Computed values

AgVO3·H2O (Pnma) | r²SCAN+rVV10 | calculated volume deformation potential of the minimum direct band gap 0.31 eV | modulus of hydrostatic compression 22.0 GPa
Ba2Ni7F18 (P-1), temperature: 300 K | r²SCAN+U | phonon thermal conductivity (κ_ph) 3.0 W/(m·K) | κ_L (isotopically pure) 3.0 W/(m·K) | lattice thermal conductivity at a grain size of 100 nm 2.3 W/(m·K) | lattice thermal diffusivity α_L 1.1 mm²/s | volumetric heat capacity at constant volume 2.87 MJ/(m³ K) | heat-capacity-weighted relative anharmonic linewidth (% of phonon frequency) 2.1